Simulation summary

crystal	space group	theory	result
SrMg2Bi2	P-3m1	PBEsol	volume of the unit cell 156.9 Å³; number of formula units Z 1; volume per atom 31.38 Å³
tetragonal Y2ScInP4	I-4m2, tetragonal	r2SCAN	unit cell volume (Z = 2) 346.4 Å³
monoclinic CoMn	C2/m, monoclinic	PBE	volume of the conventional unit cell (16 atoms) 182.4 Å³; volume per atom 11.40 Å³
W3Nb	Pm-3m	PET-MAD-S 1.6 (machine-learned potential)	unit cell volume 66.75 Å³; number of formula units Z 1
tetragonal PdAu2	I4/mmm, tetragonal	LDA	volume of the conventional unit cell 94.24 Å³; number of atoms in the cell 6
cubic GdHg	Pm-3m, cubic	CHGNet 0.3.0 (machine-learned potential)	volume of the unit cell (Z = 1) 53.43 Å³
orthorhombic silver sulfide bromide (Ag3SBr)	Fmm2, orthorhombic	PET-OMAD-S (machine-learned potential)	unit-cell volume (40 atoms) 856.9 Å³; volume per atom 21.42 Å³
2H-tin disulfide	-	r2SCAN+D3(BJ)	unit-cell volume (Z = 1) 69.04 Å³; volume per atom 23.01 Å³
monoclinic ordered Cs0.5Li0.5Ni6SbO9	C2/m, monoclinic	r2SCAN+U	unit cell volume 792.2 Å³; number of atoms in the cell 68; volume per atom 11.65 Å³
tetragonal Ge5Si	I-4m2, tetragonal	PBEsol	unit-cell volume (12 atoms) 267.1 Å³
Zn2Al2O5	Ima2	SevenNet-l3i5 (machine-learned potential)	conventional cell volume (Z = 4) 366.6 Å³
Li2NiOs3Si2	P-4m2	r2SCAN	volume of the unit cell (Z = 1) 93.84 Å³; volume per atom 11.73 Å³
tetragonal MgIn2GeN4	I-42m, tetragonal	PET-MAD-S 1.6 (machine-learned potential)	volume of the conventional unit cell (Z = 2) 218.3 Å³
indium antimonide-I	-	PET-OMat-S (machine-learned potential)	conventional cell volume (8 atoms) 291.9 Å³
orthorhombic ordered LiVSe0.5S1.5	Pmc2_1, orthorhombic	r2SCAN+rVV10	cell volume (16 atoms) 246.1 Å³
Cu3Au-type ScPt3	-	BLYP	volume of the unit cell 67.88 Å³; number of atoms in the cell 4